Calculated properties

We ran GGA-PBE on AuCdPb8 in C222, #21 and found that its conventional cell volume is 620.4 Å³ and its number of formula units Z is 2. When HfSi in Cmmm, #65 is calculated with GGA-PBE, the conventional cell volume is 71.21 Å³ and the number of atoms in the cell is 4.